Computed values

[HSE06 hybrid DFT] LiCrSi2O6 (space group C2/c): ε_inf = 3.11, RI = 1.76, linear birefringence = 0.011, below-gap reflectance = 0.076, optical polarizability = 10.1 Å³ per formula unit
[HSE06 hybrid DFT] Sb2TeSe2 (space group P21/c): computed band gap Eg = 1.20 eV
[HSE06 hybrid DFT] melt-quenched amorphous Al2HfO5, Nb(Hf) (remark: this method missed its lab check; a learned potential made the glass): trap level σ over sites (vertical transition +1 → 0, energies from Ev) = 0.27 eV, trap level σ over sites (vertical transition 0 → +1, energies from Ev) = 0.43 eV, trap level σ over sites (vertical transition -1 → 0, energies from Ev) = 0.20 eV
[DFT (PBEsol)] RuCoAg2Al6 (space group P3m1), -2.4% biaxial strain in the (10-10) plane: volume = 15.3 Å³ per atom
[r2SCAN+rVV10] Sb2TeS2 (space group Pnma): mass per unit volume = 4.91 g/cm3, E_compound − E_competing phases = 32 meV/atom, cohesive energy = 3.05 eV atom⁻¹
[r2SCAN meta-GGA] Y3InC (space group Pm-3m): mean on-site force constant Φii of Y = 117 N/m, mean on-site force constant Φii of In = 61 N/m, mean on-site force constant Φii of C = 133 N/m
[r2SCAN meta-GGA] BaPtCuGa (space group R3m): electric field gradient Vzz at Ba = -17.8 ×10²¹ V/m², EFG asymmetry parameter η at the Ba site = 0.00, magnitude of the Ba quadrupole coupling constant = 102 MHz, highest zero-field quadrupole resonance frequency of the Ba nuclei = 50.9 MHz, electric field gradient Vzz at Cu = 6.98 ×10²¹ V/m², EFG asymmetry parameter η at the Cu site = 0.00
[r2SCAN+rVV10] Im-3m V(110) on C2/m Nb2Se(001): work of separation W_sep = 2.85 J m⁻², d_min (film–substrate) = 2.54 Å, contact potential difference = 1.46 eV
[HSE06 hybrid DFT] C18H15CrNO3 (space group P-1), Va(Cr): (0/−) level relative to the valence band maximum = 1.41 eV, (0/−) level's depth below the conduction band minimum = 2.57 eV, (−/2−) level relative to the valence band maximum = 3.73 eV, (−/2−) level's depth below the conduction band minimum = 0.25 eV
[r2SCAN meta-GGA] SrY2O4 (strontium yttrium oxide) (space group Cmcm), (1 3 0) face, SrO-terminated, with 2 O beneath: Δz of surface Sr (positive away from the slab center) = -0.09 Å, Δz of surface O (positive away from the slab center) = 0.02 Å
[DFT (PBEsol)] W2AlNi (space group Pmm2): frequency of the lowest Γ-point optical mode (negative values denote imaginary frequencies) = -68.26 cm^-1
[r2SCAN meta-GGA] MgP4 (magnesium tetraphosphide) (space group P21/c), hole self-trapping (remark: no self-trapped carrier was found): energy gain upon self-trapping = 0.00 eV
[r2SCAN meta-GGA] ZrTiGa6 (space group P4/mmm): lightness (L*) = 78, CIELAB red-green coordinate a* = 0.00, CIE b* = -3, metric chroma C*ab = 3
[vdW-DF2] Sr3Ni3Ga4 (space group R3m), (11-20) face, slab thickness = 20.5 Å: electron work function = 3.30 eV
[r2SCAN+rVV10] KZnScCl6 (space group P-31c): electric field gradient Vzz at Cl = -6.37 ×10²¹ V/m², EFG asymmetry parameter η at the Cl site = 0.52, magnitude of the Cl quadrupole coupling constant = 12.6 MHz, highest zero-field quadrupole resonance frequency of the Cl nuclei = 6.57 MHz
[r2SCAN+rVV10] amorphous Al53B40Si7 oxide (remark: a learned potential made the glass): dens. = 2.55 g/cm3
[r2SCAN meta-GGA] GdGaGe2O7 (space group P21/c), T/K = 300: 100 × F_cubic/F_harmonic at classical thermal displacements = 14, four-phonon share of heat-carrying phonon scattering in per cent = 5, percent of lattice heat conduction due to interband phonon tunneling = 11
[the bands' velocities (r2SCAN, with PBEsol's spin-orbit correction)] Hf6CN2 (space group P-31m): plasma frequency (r2SCAN, with any SOC correction) = 3.59 eV
[PET-MAD-S 1.6 (machine-learned potential)] BaSr5SSe3Te2 (space group Cm): formation energy from the elements = -2.29 eV atom⁻¹
[r2SCAN+rVV10] Y6Se5 (space group C2/m), (001) surface, ending in half a plane of Se over 3 Y: surface formation energy = 1.17 J m⁻²
[PET-OMat-S (machine-learned potential)] Ti2VC2 (space group R-3m): polycrystalline shear modulus in the Voigt-Reuss-Hill approximation = 101.4 GPa, Young's modulus (Voigt–Reuss–Hill average) = 258.1 GPa, stiffness matrix element C11 = 386.4 GPa, stiffness matrix element C12 = 98.69 GPa, stiffness matrix element C13 = 93.83 GPa, stiffness matrix element C33 = 357.3 GPa
[r2SCAN+U] Zn2NiAsO6 (space group C2/c): Néel transition temperature = 5.2 K, magnetic ordering temperature in the mean-field approximation = 14 K, Weiss temperature = -11 K, total magnon bandwidth W_mag = 7.7 meV, maximum spin wave speed c_max = 2.7 km s⁻¹, velocity of the slowest spin waves = 1.2 km s⁻¹
[PET-OMat-S (machine-learned potential)] HgGa4As4Te (space group R3m): frequency of the lowest Γ-point optical mode (negative values denote imaginary frequencies) = 18.52 cm^-1
[r2SCAN+rVV10 with HSE06 band edges] hexagonal Na3P(0001)/cubic InP(111)B: VBM of Na3P relative to InP = 0.579 eV, CBM of Na3P relative to InP = 0.354 eV
[r2SCAN meta-GGA] Li2SnSe3 (space group Imm2): frequency of the lowest Γ-point optical mode (negative values denote imaginary frequencies) = 51.13 cm^-1
[r2SCAN meta-GGA] Nb4Ir5 (space group I4/mmm): mass per unit volume = 15.53 g/cm3, average nearest-neighbor distance = 2.698 Å, average bond length from Nb to its 12 closest atoms = 2.868 Å
[r2SCAN shifted to the HSE06 gap] K2Ag2PuS4 (space group C2/m): computed E_onset − Eg = 0.29 eV, optical absorption edge at 10 μm⁻¹ (direct transitions only) = 1.59 eV, direct-transition absorption coefficient α(589 nm) = 12 per μm, photovoltaic efficiency limit of a 0.5 μm film from direct optical transitions = 24.8 %
[MS1] In2AlNAs2 (space group I-4m2), -0.5% equibiaxial strain in (001): total energy per atom referenced to zero strain = 0.451 meV/atom, ⟨σ∥⟩ (tension positive) = -0.552 GPa
[r2SCAN+rVV10] C10H13BiCl2O2 (space group P-1): electric field gradient Vzz at Bi = -144 ×10²¹ V/m², EFG asymmetry parameter η at the Bi site = 0.32, magnitude of the Bi quadrupole coupling constant = 1472 MHz, highest zero-field quadrupole resonance frequency of the Bi nuclei = 243 MHz
[r2SCAN+rVV10] C10H20I8S4 (space group P-1): average QTAIM atomic volume of C = 8.8 Å³, average QTAIM atomic volume of H = 6.3 Å³, average QTAIM atomic volume of S = 22.0 Å³, average QTAIM atomic volume of I = 46.4 Å³
[HSE06 hybrid DFT] Ho3Al5O12 (space group Ia-3d) (remark: 4f levels left out): computed minimum direct band gap = 6.35 eV
[r2SCAN meta-GGA] YCrOSe2 (space group C2/m): bulk modulus B0 = 101 GPa